First-principles data

Formula  Space group  Case  Theory  Remark  Result
VWMo  Amm2  -  DFT-r2SCAN  -  hull distance 10 meV per atom; energy of cohesion 6.20 eV atom⁻¹; Fermi-level density of states 0.42 per eV per atom; unrenormalised electronic heat capacity coefficient 2.97 mJ/(mol K²); D_calc 12.29 g/cm³; spin-orbit-corrected formation energy per atom -0.098 eV atom⁻¹
FeNi3S4  P-43m  -  PBEsol+DMFT  -  Sommerfeld coefficient γ 33.040 mJ/(mol K²)
Ca8ZnIn2  C2/m  -  DFT-r2SCAN  -  hull distance 10 meV per atom; energy of cohesion 2.40 eV atom⁻¹; Fermi-level density of states 0.39 per eV per atom; unrenormalised electronic heat capacity coefficient 10.2 mJ/(mol K²); D_calc 2.83 g/cm³
CrRhZnGa  F-43m  -  DFT-r2SCAN  -  hull distance 35 meV per atom; energy of cohesion 3.69 eV atom⁻¹; Fermi-level density of states 0.31 per eV per atom; unrenormalised electronic heat capacity coefficient 2.92 mJ/(mol K²); D_calc 8.79 g/cm³
InPS4  I-4  -  DFT-r2SCAN  -  lattice vibrational entropy at 50 K 23.4 J/(mol K); lattice vibrational entropy at 100 K 61.8 J/(mol K); lattice vibrational entropy at 200 K 125.4 J/(mol K); lattice vibrational entropy at 298 K 173.4 J/(mol K); lattice vibrational entropy at 600 K 269.4 J/(mol K); lattice vibrational entropy at 1000 K 343.8 J/(mol K)
CaFeIrP2(100)  I-4m2  7.8 Å film  PBEsol+DMFT  doubtful: the cells may differ in a second way, such as a distortion that only some of them made, so their differences needn't come from the stated change  Sommerfeld coefficient γ 15.985 mJ/(mol K²)
Ti2MoRu  Fm-3m  -  DFT-r2SCAN  -  lowest Γ-point phonon frequency excluding acoustic modes (imaginary reported as negative) 172.3 cm⁻¹; α_V/3 (300 K) 7.307 ppm/K; thermodynamic Grüneisen parameter γ_th at 300 K 1.715; constant-pressure heat capacity at 300 K 96.00 J/(mol K); entropy at 298.15 K 116.96 J/(mol K)
Y8C3OSe3  R-3m  -  DFT-r2SCAN  -  hull distance 50 meV per atom; energy of cohesion 5.93 eV atom⁻¹; Fermi-level density of states 0.33 per eV per atom; unrenormalised electronic heat capacity coefficient 11.7 mJ/(mol K²); D_calc 5.38 g/cm³